{"formula": "GeMgP2", "sg": "No. 115", "case": "holes", "xc": "r2SCAN + SOC", "remark": "The undoped crystal's own electrons and holes change the coefficient by 10 μV/K or more up to 10¹⁸ per cm³ at 600 K and up to 10¹⁹ at 900 K, and the second set's often at heavier doping and lower temperature too. Those values, of which some even have their sign reversed, hang on the gap, and on giving electrons and holes the same relaxation time. r2SCAN usually makes a gap too narrow. HSE06 gives these bands a gap of 1.01 eV", "highest power factor normalised by the relaxation time at 300 K [×10¹⁰ W/(m K² s)]": 49, "highest power factor normalised by the relaxation time at 600 K [×10¹⁰ W/(m K² s)]": 96, "highest power factor normalised by the relaxation time at 900 K [×10¹⁰ W/(m K² s)]": 130}
{"formula": "Cs2GeLi2O4", "sg": "No. 2", "case": "holes", "xc": "r2SCAN + SOC", "remark": "The holes are so heavy that they may hop rather than move in bands, which the calculation assumes", "highest power factor normalised by the relaxation time at 300 K [×10¹⁰ W/(m K² s)]": 7.3, "highest power factor normalised by the relaxation time at 600 K [×10¹⁰ W/(m K² s)]": 8.9, "highest power factor normalised by the relaxation time at 900 K [×10¹⁰ W/(m K² s)]": 9.0}